Calculated properties

| Crystal | Space group | Method | Largest coupling of a longitudinal thickness vibration [%] | Largest longitudinal piezoelectric strain coefficient [pC/N] | Largest longitudinal piezoelectric stress coefficient [C/m²] | Largest transverse coefficient e31,f of a clamped film [C/m²] | Largest longitudinal piezoelectric voltage coefficient [mV m/N] | Largest harvesting figure e31,f²/ε [GPa] |
|---|---|---|---|---|---|---|---|---|
| Mg2GaSbN4 | Pmn21 | r²SCAN | 6.4 | 7.0 | 1.22 | 1.05 | 70.4 | 11.9 |